| compound | space group | method | result |
|---|---|---|---|
| B2 InPd | - | WC | unit cell volume 34.33 Å³; number of atoms in the cell 2 |
| In3Co4Au | #187 | PET-OMat-S (machine-learned potential) | unit cell volume 141.6 Å³; number of atoms in the cell 8 |
| AuGaO2 | P63/mmc | HSE06 hybrid DFT | unit cell volume 96.35 Å³; number of formula units Z 2; volume per atom 12.04 Å³ |
| RhSn | P63/mmc | HSE06 hybrid DFT | unit cell volume 75.23 Å³; number of formula units Z 2 |
| MgBe4Se5 | I-4 | r2SCAN+rVV10 | unit cell volume (Z = 2) 372.6 Å³ |
| HPbSeCl | #12 | r2SCAN+rVV10 | unit cell volume (16 atoms) 388.8 Å³ |
| beta-CrPO4 | - | r2SCAN+rVV10 | unit cell volume 243.8 Å³; number of formula units Z 4 |
| SrMg6Al2 | P4/mmm | PBEsol+D3(BJ) | unit cell volume (9 atoms) 205.9 Å³ |
| CoNi3 | P4/nmm | DFT (PBEsol) | unit cell volume 83.08 Å³; number of atoms in the cell 8; volume per atom 10.38 Å³ |
| Ru2CsAsP | #63 | SevenNet-0 (machine-learned potential) | unit cell volume 481.8 Å³; number of atoms in the cell 20 |
| Pd2MgSr | #166 | MACE-MPA-0 (machine-learned potential) | unit cell volume (hexagonal axes) 284.6 Å³; number of atoms in the cell 12 |
| WTaHf2C4 | #139 | r2SCAN meta-GGA | unit cell volume 183.6 Å³; number of atoms in the cell 16 |
| CrWO6 | #103 | PET-MAD-S 1.6 (machine-learned potential) | unit cell volume 204.0 Å³; number of formula units Z 2; volume per atom 12.75 Å³ |
| CaSrS2 | #129 | r2SCAN+rVV10 | unit cell volume 201.0 Å³; number of formula units Z 2 |
| BiPb2O2 | #12 | rev-vdW-DF2 | unit cell volume (Z = 8) 1017 Å³ |
| WAs | I41md | HISS+SOC | unit cell volume (8 atoms) 126.3 Å³; volume per atom 15.79 Å³ |
| Nb2TiSi2C5 | #156 | DFT (PBEsol) | unit cell volume 122.3 Å³; number of formula units Z 1 |
| Ga9Rh2 | #7 | r2SCAN meta-GGA | unit cell volume (22 atoms) 358.4 Å³ |
| AlCuScLi | #216 | MACE-MPA-0 (machine-learned potential) | unit cell volume 244.7 Å³; number of formula units Z 4 |
| RuCrTiTa | #99 | DFT (PBEsol) | unit cell volume 57.36 Å³; number of atoms in the cell 4; volume per atom 14.34 Å³ |
| Ge4Si5C3 | Pm | GFN1-xTB (tight binding) | unit cell volume 208.0 Å³; number of atoms in the cell 12; volume per atom 17.34 Å³ |
| Ni5Zr | #216 | MACE-MPA-0 (machine-learned potential) | unit cell volume (24 atoms) 303.5 Å³ |
| Sc2GeMoO8 | #82 | HSE06 hybrid DFT | unit cell volume (24 atoms) 252.0 Å³; volume per atom 10.50 Å³ |
| Si2GeP4 | P21/m | DFT (PBE) | unit cell volume 315.5 Å³; number of formula units Z 2 |